Computed values

* YAs3O9 (Cc): DFT-r2SCAN (remark: signs depend on the cell's orientation) Pockels coefficient r21 -0.44 pm/V, Pockels coefficient r31 0.31 pm/V, Pockels coefficient r53 0.29 pm/V, Pockels coefficient r51 0.25 pm/V
* Mg4Te3S (Pmm2): r2SCAN and r2SCAN+rVV10 (remark: signs depend on the cell's orientation) Pockels coefficient r13 -0.88 pm/V, Pockels coefficient r51 -0.76 pm/V, Pockels coefficient r42 0.64 pm/V, Pockels coefficient r23 0.47 pm/V, Pockels coefficient r33 -0.12 pm/V
* Mg5Te4Se (P3m1): r2SCAN and r2SCAN+rVV10 (remark: signs depend on the cell's orientation) Pockels coefficient r13 -0.48 pm/V, Pockels coefficient r51 -0.40 pm/V, Pockels coefficient r33 -0.21 pm/V, Pockels coefficient r22 0.08 pm/V
* LaSnF7 (P21): DFT-r2SCAN (remark: signs depend on the cell's orientation) Pockels coefficient r63 -0.05 pm/V, Pockels coefficient r41 -0.02 pm/V